Computed values

| Formula | Space group | System | Functional | Result |
|---|---|---|---|---|
| Ca2MgSn | P4/mmm | - | DFT (r2SCAN) | imaginary part of the interband dielectric function at 0.5 eV 4.5; imaginary part of the interband dielectric function at 0.75 eV 19; imaginary part of the interband dielectric function at 1 eV 39; imaginary part of the interband dielectric function at 1.25 eV 25; imaginary part of the interband dielectric function at 1.5 eV 19; imaginary part of the interband dielectric function at 2 eV 18 |
| Ni2PdPt | Cmmm | - | DFT (r2SCAN) | electric field gradient (EFG) Vzz at nickel nuclei 1.96 ×10²¹ V/m²; EFG asymmetry (Ni) 0.01; modulus of the nickel nuclear quadrupole coupling e²Qq/h 7.70 MHz; highest zero-field quadrupole resonance frequency of the Ni nuclei 3.85 MHz; EFG asymmetry (Pd) 0.88 |
| CaAl2S4 | Cccm | at a temperature of 600 K | DFT (r2SCAN) | third-order force as a percentage of the second-order force for classical thermal displacements 22; percentage share of four-phonon interactions in the scattering of heat-conducting phonons 21; wave-like tunneling share of κL in percent 18 |
| L12 Pt3Ag | Pm-3m | (001) biaxial strain, ε = +2.4% | vdW-DF3-opt2 | DOS within ~0.2 eV of EF 0.931 states/eV per atom; avg. Fermi velocity vF 4.122 10⁵ m/s; mean in-plane normal stress in the tension-positive convention 3.485 GPa |
| Cu3VTe3Se | R3m | - | hybrid DFT (HSE06) | calculated smallest direct band-gap energy Eg,dir 1.47 eV |
| Cs2AuCdI | P4/nmm | at a pressure of 4 GPa | hybrid DFT (HSE06) | calculated E_gap 0.00 eV |
| AgOF(11-1) surface | P-1 | AgOF termination above AgOF, from the bulk band edges | DFT (r2SCAN) | VBM depth below vacuum 5.56 eV |
| Ti3Mn2Co | P4/mmm | - | DFT (r2SCAN) | average atomic basin volume of titanium from Bader analysis 10.0 Å3; average atomic basin volume of manganese from Bader analysis 16.4 Å3; average atomic basin volume of cobalt from Bader analysis 16.6 Å3 |